First-principles data

We ran r2SCAN meta-GGA on Ca8PtAu2 (space group C2/m) and found that its 5d orbital population per Pt atom (occupied states) is 9.6, its centre of gravity of the occupied Pt 5d states with respect to the Fermi energy is -3.41 eV, its 5d orbital population per Au atom (occupied states) is 9.9 and its centre of gravity of the occupied Au 5d states with respect to the Fermi energy is -4.95 eV.